Calculated properties

| Formula | Space group | System | Theory | Mode-averaged relative phonon linewidth ⟨Γ/ω⟩ (MLFF + BTE, 300 K) [%] | Fractional contribution of the wave-like channel to κph at T = 300 K from the BTE using a machine-learning potential (MLP) [%] | Relative contribution of four-phonon processes to the scattering of heat-carrying modes at 300 K, from the Boltzmann transport equation with a machine-learned potential [%] | Λ at κ_cum/κL = 0.5 (MLP-based phonon BTE, 300 K) [nm] |
|---|---|---|---|---|---|---|---|
| ZnMnSnO4 | P4122 | temperature: 300 | Boltzmann equation in PET-OMat, on a structure that the potential relaxed and DFT didn't | 3.24 | 11.62 | 7.4 | 53.9 |